First-principles data

CaCoN3 [C2/m] by r2SCAN and HSE06 => high-frequency relative permittivity 6.52, ionic contribution to the dielectric constant 4.48, n 2.55, optical birefringence 1.485, reflectivity below the band gap 0.191, electronic part of the polarisability (αel) 11.4 Å³ per formula unit